Computed values

## Au2Si (C2/m)
r2SCAN meta-GGA results
energy above the convex hull: 72 meV atom⁻¹
energy of cohesion: 3.78 eV/atom
electronic density of states at the Fermi level N(EF): 0.31 per eV per atom
γ_band: 2.22 mJ/(mol K²)
crystallographic density Dx: 13.1 g/cm3
formation energy E_f calculated with spin–orbit coupling (SOC): 0.037 eV/atom

## Sr2ScZn3Sn4 (P-4m2)
r2SCAN meta-GGA results
energy above the convex hull: 50 meV atom⁻¹
energy of cohesion: 2.99 eV/atom
electronic density of states at the Fermi level N(EF): 0.36 per eV per atom
γ_band: 8.4 mJ/(mol K²)
crystallographic density Dx: 5.79 g/cm3
formation energy E_f calculated with spin–orbit coupling (SOC): -0.480 eV/atom

## PdCu (R-3m)
r2SCAN meta-GGA results
energy above the convex hull: 38 meV atom⁻¹
energy of cohesion: 4.08 eV/atom
electronic density of states at the Fermi level N(EF): 0.45 per eV per atom
γ_band: 2.12 mJ/(mol K²)
crystallographic density Dx: 10.56 g/cm3

## Y2Fe3Ru (P63/mmc)
r2SCAN meta-GGA results
energy above the convex hull: 77 meV atom⁻¹
energy of cohesion: 4.84 eV/atom
electronic density of states at the Fermi level N(EF): 0.72 per eV per atom
γ_band: 10.14 mJ/(mol K²)
crystallographic density Dx: 7.21 g/cm3

## ScRuIrSi2 (I-4m2)
r2SCAN meta-GGA results
energy above the convex hull: 12 meV atom⁻¹
energy of cohesion: 6.35 eV/atom
electronic density of states at the Fermi level N(EF): 0.31 per eV per atom
γ_band: 3.60 mJ/(mol K²)
crystallographic density Dx: 8.38 g/cm3
formation energy E_f calculated with spin–orbit coupling (SOC): -0.983 eV/atom

## Pd3GaBi2 (Cmc2_1)
r2SCAN meta-GGA results
energy above the convex hull: 49 meV atom⁻¹
energy of cohesion: 3.66 eV/atom
electronic density of states at the Fermi level N(EF): 0.26 per eV per atom
γ_band: 3.72 mJ/(mol K²)
crystallographic density Dx: 11.07 g/cm3
formation energy E_f calculated with spin–orbit coupling (SOC): -0.340 eV/atom

## Y2IrAuGa4 (Amm2)
r2SCAN meta-GGA results
energy above the convex hull: 35 meV atom⁻¹
energy of cohesion: 4.57 eV/atom
electronic density of states at the Fermi level N(EF): 0.35 per eV per atom
γ_band: 6.64 mJ/(mol K²)
crystallographic density Dx: 9.46 g/cm3
formation energy E_f calculated with spin–orbit coupling (SOC): -0.806 eV/atom

## AuZr4S8 (F-43m)
r2SCAN meta-GGA results
energy above the convex hull: 70 meV atom⁻¹
energy of cohesion: 5.42 eV/atom
electronic density of states at the Fermi level N(EF): 0.31 per eV per atom
γ_band: 9.4 mJ/(mol K²)
crystallographic density Dx: 4.57 g/cm3
formation energy E_f calculated with spin–orbit coupling (SOC): -1.584 eV/atom

## Sb2AsSe (Cm)
r2SCAN+rVV10 results
energy above the convex hull: 118 meV atom⁻¹
energy of cohesion: 2.85 eV/atom
electronic density of states at the Fermi level N(EF): 0.31 per eV per atom
γ_band: 2.96 mJ/(mol K²)
crystallographic density Dx: 6.33 g/cm3
formation energy E_f calculated with spin–orbit coupling (SOC): -0.007 eV/atom

## Zr4As3 (I-43d)
r2SCAN meta-GGA results
energy above the convex hull: 62 meV atom⁻¹
energy of cohesion: 5.66 eV/atom
electronic density of states at the Fermi level N(EF): 0.62 per eV per atom
γ_band: 10.22 mJ/(mol K²)
crystallographic density Dx: 7.20 g/cm3

## CaRhSb (Pnma)
r2SCAN meta-GGA results
energy above the convex hull: 14 meV atom⁻¹
energy of cohesion: 4.25 eV/atom
electronic density of states at the Fermi level N(EF): 0.57 per eV per atom
γ_band: 4.02 mJ/(mol K²)
crystallographic density Dx: 6.75 g/cm3
formation energy E_f calculated with spin–orbit coupling (SOC): -0.894 eV/atom

## CsLiAmO3 (Cmcm)
r2SCAN meta-GGA results
energy above the convex hull: 0.0 meV atom⁻¹
energy of cohesion: 4.60 eV/atom
electronic density of states at the Fermi level N(EF): 0.30 per eV per atom
γ_band: 4.26 mJ/(mol K²)
crystallographic density Dx: 6.96 g/cm3
formation energy E_f calculated with spin–orbit coupling (SOC): -2.488 eV/atom